Pb2TeCl2 (C2/m) by r2SCAN+rVV10 → conventional cell volume (Z = 2) 318.1 Å³, volume per atom 31.81 Å³
tetragonal Al3AsSb2 (#119) by DFT-PBEsol → conventional cell volume (12 atoms) 325.1 Å³, volume per atom 27.09 Å³
rhombohedral NaAlSn2O6 (#146) by DFT (LDA) → conventional cell volume (hexagonal axes) 332.5 Å³, number of atoms in the cell 30, volume per atom 11.08 Å³
trigonal LaScNi2Ga2 (#164) by SOGGA → conventional cell volume 105.9 Å³, number of atoms in the cell 6, volume per atom 17.64 Å³
tetragonal TaNi2Al2Ge (#139) by hybrid DFT (HSE06) → conventional cell volume (Z = 4) 319.4 Å³
Ba2SiSe4 (Pnma) by r2SCAN+rVV10 → conventional cell volume 826.8 Å³, number of atoms in the cell 28
KRb2Nb3O9 (P3m1) by DFT-PBEsol → conventional cell volume 198.1 Å³, number of atoms in the cell 15
tetragonal Ni11CdO16 (#115) by PBE+U → conventional cell volume 292.3 Å³, number of atoms in the cell 28
Ti2WSi2 (P4/mbm) by r2SCAN+SOC → conventional cell volume 146.6 Å³, number of atoms in the cell 10
tetragonal CeCu4Al2 (#139) by DFT (r2SCAN) → conventional cell volume (14 atoms) 212.8 Å³, volume per atom 15.20 Å³
Cu7Ag (Fm-3m) by DFT (r2SCAN) → conventional cell volume (Z = 4) 391.6 Å³
B2 CsBr by DFT (r2SCAN) → conventional cell volume 80.84 Å³, number of formula units Z 1, volume per atom 40.42 Å³
B1 LiF by PET-MAD-S 1.6 (machine-learned potential) → conventional cell volume (8 atoms) 64.26 Å³
LiSr15(O2)16 (Cm) by r2SCAN0 → conventional cell volume (96 atoms) 1314 Å³
orthorhombic LiFeF4 (#60) by r2SCAN+U → conventional cell volume (24 atoms) 247.0 Å³
trigonal SnSi5C6 (#156) by SevenNet-l3i5 (machine-learned potential) → conventional cell volume 137.0 Å³, number of formula units Z 1